First-principles data

According to r2SCAN meta-GGA, ZnGeF<sub>6</sub> (zinc hexafluorogermanate) in P-31c has a Zn RMS displacement per axis at 298 K of 0.088 angstrom, a Ge RMS displacement per axis at 298 K of 0.076 angstrom and a F RMS displacement per axis at 298 K of 0.103 angstrom. At the OFR2 level, SiSn in Pmma (+2.4% biaxial strain in the (001) plane) shows a calculated electronic band gap of 0.00 eV. According to r2SCAN + SOC, holes in MgNa<sub>4</sub>Se<sub>6</sub>Si<sub>2</sub> in C2 has a maximum PF/τ at 300 K of 11 ×10¹⁰ W/(m K² s), a maximum PF/τ at 600 K of 17 ×10¹⁰ W/(m K² s) and a maximum PF/τ at 900 K of 19 ×10¹⁰ W/(m K² s). According to r2SCAN + SOC, MoFe<sub>2</sub>Ni intermetallic in P4/mmm has a net spin magnetization of 0.53 T. At the r2SCAN meta-GGA level, MnNiAu intermetallic in Imm2 shows a principal component of the electric field gradient at the manganese site of 1.49 ×10²¹ V/m², a η of the EFG at Mn of 0.12, a Mn quadrupolar coupling constant C<sub>Q</sub> (absolute value) of 11.9 MHz, a highest ν<sub>NQR</sub>(Mn) of 3.55 MHz, a principal component of the electric field gradient at the nickel site of 3.16 ×10²¹ V/m² and a η of the EFG at Ni of 0.38. At the r2SCAN meta-GGA level, ordered Hf<sub>0.5</sub>Zr<sub>0.5</sub>PtSn in Pm shows a Sn 5s PDOS per atom integrated over occupied states of 1.4, a normalized first moment of the occupied Sn 5s projected density of states about the VBM of -7.73 eV, a Sn 5p PDOS per atom integrated over occupied states of 3.0 and a normalized first moment of the occupied Sn 5p projected density of states about the VBM of -2.80 eV. At the r2SCAN meta-GGA level, F<sub>3</sub>Li<sub>9</sub>Mg<sub>3</sub>O<sub>16</sub>P<sub>4</sub> in P6<sub>3</sub> shows an electron DOS mass m<sub>de</sub> of 0.60 mₑ, an effective density of states for electrons at T = 300 K of 1.2e+19 cm⁻³, a gap to the next-higher conduction band of 0.92 eV, an effective mass of holes of 9.7 mₑ, a valence-band density-of-states effective mass of 8.0 mₑ and a N<sub>V</sub> (300 K) of 5.7e+20 cm⁻³. At the r2SCAN + SOC level, electrons in Hg<sub>3</sub>SSe<sub>2</sub> in Cc (remark: The undoped crystal's own electrons and holes change the coefficient by 10 μV/K or more up to 10¹⁸ per cm³ at 300 K, up to 10¹⁹ at 600 K and up to 10¹⁹ at 900 K, and the second set's often at heavier doping and lower temperature too. Those values hang on the gap, and on giving electrons and holes the same relaxation time. r2SCAN can close a real gap. HSE06 gives these bands no gap) shows a S at carrier concentration 1e+18 cm⁻³ and T = 600 K of -47 μV K⁻¹, a S at carrier concentration 1e+19 cm⁻³ and T = 600 K of -74 μV K⁻¹ and a S at carrier concentration 1e+20 cm⁻³ and T = 600 K of -45 μV K⁻¹. According to r2SCAN+rVV10, CaLaAuSe3 in Cmcm has a principal component of the electric field gradient at the calcium site of -1.45 ×10²¹ V/m², a η of the EFG at Ca of 0.07, a Ca quadrupolar coupling constant C<sub>Q</sub> (absolute value) of 1.43 MHz, a highest ν<sub>NQR</sub>(Ca) of 0.307 MHz, a principal component of the electric field gradient at the lanthanum site of 2.08 ×10²¹ V/m² and a η of the EFG at La of 0.43. At the r2SCAN meta-GGA level, Y2Ni3AuGa4 in P-4m2 (remark: metallic, and in good metals electrons carry most of the heat) shows a K/G of 3.23, a longitudinal wave velocity of 4.52 km/s, a shear sound velocity of 2.12 km/s, a mean sound velocity v<sub>m</sub> of 2.38 km/s, a Debye temperature of 277 K and an amorphous limit of the lattice thermal conductivity of 0.74 W/m·K. According to r2SCAN+rVV10, the MgF<sub>2</sub>(100) (P4<sub>2</sub>/mnm)/BaTiO<sub>3</sub>(100) (P4mm) interface has an interfacial work of separation of 0.639 J/m^2, a shortest interatomic distance across the interface of 1.96 angstrom and an interfacial dipole energy of 0.639 eV. At the r2SCAN meta-GGA level, BCuS<sub>2</sub> in P2<sub>1</sub> (uniaxial strain ∥ [001]: +0.75%) shows an electron effective mass m* of 0.89 mₑ. At the r2SCAN meta-GGA level, Sc<sub>7</sub>VB<sub>16</sub> (scandium vanadium boride) in P6/mmm shows an atomic volume of 9.7 Å3/atom. According to r2SCAN+U, BaCrO<sub>8</sub>P<sub>2</sub> in C2/m (600 K) has a frequency below which phonons contribute 50% of κ<sub>L</sub> in 100 nm grains of 121 cm⁻¹ and a frequency below which phonons contribute 90% of κ<sub>L</sub> in 100 nm grains of 424 cm⁻¹. According to HSE06 hybrid DFT, the nitrogen vacancy next to interstitial hydrogen in β-silicon nitride has a binding energy (positive = bound) for Fermi energy at the valence band edge of -0.93 eV and a binding energy (positive = bound) for Fermi energy at the conduction band edge of 0.14 eV. At the HSE06 hybrid DFT level, AgZnInSe3 in I-42d shows a calculated direct band gap of 1.25 eV, a density ρ of 5.50 g/cm3 and an E<sub>hull</sub> (compound itself excluded from the hull) of 16 meV atom⁻¹. According to r2SCAN with HSE06 band edges, a silicon interstitial in 9R-barium metasilicate (remark: further charges may be stable) has an unpaired electron count at charge +4 of 0.00, an unpaired electron count at charge +2 of 0.00, an unpaired electron count at charge +1 of 1 and an unpaired electron count at charge 0 of 0.00. At the r2SCAN+rVV10 level, the ScPt(110) (Pm-3m)/KH(110) (Fm-3m) interface shows a shortest interatomic distance across the interface of 2.07 angstrom and an interfacial dipole energy of 2.56 eV. According to r2SCAN meta-GGA, MgAg<sub>2</sub>Bi intermetallic in P4/mmm has a width of the photon-energy range with hyperbolic dispersion of 0.00 eV and an average imaginary part of the interband relative permittivity (800–2500 nm) of 26. At the r2SCAN meta-GGA level, TiV<sub>2</sub>Co<sub>9</sub> intermetallic in P4/mmm shows a Ti atomic magnetic moment μ(Ti) of -0.55 μ_B and a V atomic magnetic moment μ(V) of -1.17 μ_B. At the HISS+SOC level, the (001) facet of WPd<sub>4</sub> intermetallic in I4/m (3.8 Å thick film) shows a calculated electronic band gap of 0.00 eV. According to r2SCAN meta-GGA, WMo<sub>6</sub>Cr intermetallic in P4/mmm has a ΔH<sub>f</sub> of 0.07 eV atom⁻¹. At the optPBE-vdW level, a (0001) film of MgAg<sub>3</sub>Zn<sub>3</sub> intermetallic (slab thickness of about 9 Å, surface indexed in the ordered cell) shows a mean density of states in a window of roughly ±0.2 eV centred on E<sub>F</sub> of 0.406 states/eV per atom. At the r2SCAN meta-GGA level, LaNOSr in P4/mmm shows an average net Bader charge per Sr atom of 1.49 e, an average net Bader charge per La atom of 1.86 e, an average net Bader charge per O atom of -1.49 e and an average net Bader charge per N atom of -1.86 e.